DFT results

orthorhombic BaPdGa3 in Cmcm was studied in r2SCAN, where its unit cell volume equals 433.6 Å³ and its number of formula units Z equals 4.

Within PBEsol, orthorhombic Sc8Ag4LiMg2Cu in Imm2 is found to have a cell volume V of 632.1 Å³ and a number of formula units Z of 2.

InGaSe2 in P3m1 was studied in HSE06+D3, where its unit cell volume equals 219.2 Å³ and its number of atoms in the cell equals 8.

Within PBEsol, orthorhombic TaMo3CN in Imm2 is found to have a conventional cell volume of 147.0 Å³, a number of formula units Z of 2 and a volume per atom of 12.25 Å³.

Al3NPAs in P3m1 was studied in PBEsol, where its volume of the conventional unit cell (Z = 1) equals 105.4 Å³.

rhombohedral BaRhSi2 in R-3m was studied in LDA, where its volume of the conventional unit cell (hexagonal axes, Z = 3) equals 249.6 Å³.

Within PBEsol, MnCoNiTl in F-43m is found to have a unit cell volume (Z = 4) of 216.8 Å³.

tetragonal SrPbP in P4/nmm was studied in N12, where its volume of the unit cell (6 atoms) equals 175.7 Å³ and its volume per atom equals 29.29 Å³.

rhombohedral SbC2H2I3 in R-3m was studied in r²SCAN+D4, where its unit cell volume (hexagonal axes, 24 atoms) equals 650.6 Å³.

Within optB88-vdW, tetragonal HfW in P4/nmm is found to have a volume of the unit cell (Z = 2) of 75.41 Å³ and a volume per atom of 18.85 Å³.

orthorhombic LaZnAl in Imm2 was studied in PET-OMat-S (machine-learned potential), where its unit-cell volume equals 278.7 Å³, its number of formula units Z equals 4 and its volume per atom equals 23.23 Å³.

orthorhombic CdPuO4 in Cmmm was studied in r²SCAN+U, where its unit cell volume (Z = 2) equals 167.8 Å³ and its volume per atom equals 13.98 Å³.

Within LDA, hexagonal Mg3Ir2RuIn3 in P-62m is found to have a cell volume V of 151.7 Å³ and a number of formula units Z of 1.

rhombohedral Ge3Sn3N8 in R3 was studied in PET-OMAD-S (machine-learned potential), where its unit cell volume (hexagonal axes) equals 549.2 Å³ and its number of formula units Z equals 3.

Within r2SCAN, orthorhombic TaCrSi2 in Pbam is found to have a unit cell volume (48 atoms) of 653.3 Å³ and a volume per atom of 13.61 Å³.

monoclinic CsZnSbBr4Cl2 in C2 was studied in PBEsol, where its volume of the conventional unit cell equals 644.9 Å³ and its number of formula units Z equals 2.

Within PBEsol, trigonal BaSc2Si2O8 in P-3 is found to have a cell volume V of 213.7 Å³, a number of formula units Z of 1 and a volume per atom of 16.44 Å³.

monoclinic GaTe in C2/m was studied in MACE-MPA-0+D3(BJ) (machine-learned potential), where its unit cell volume equals 702.3 Å³ and its number of formula units Z equals 12.

Within optB88-vdW, trigonal Mg2ZnO3 in P-3m1 is found to have a unit cell volume (Z = 1) of 58.81 Å³.

trigonal CoPdNi2In in P3m1 was studied in r2SCAN, where its cell volume equals 73.01 Å³ and its number of formula units Z equals 1.

Within SevenNet-l3i5 (machine-learned potential), Ca2NdRuO6 in Fm-3m is found to have a cell volume V (Z = 4) of 596.3 Å³ and a volume per atom of 14.91 Å³.

tetragonal LiMgMn2S4 in I-4 was studied in r2SCAN, where its conventional cell volume equals 340.6 Å³ and its number of atoms in the cell equals 16.

cubic Li4V4Os4SnPb3 in P-43m was studied in HSE06, where its unit cell volume (16 atoms) equals 241.9 Å³.

Cu2Se in Pn-3m was studied in PBEsol, where its conventional cell volume (6 atoms) equals 137.5 Å³.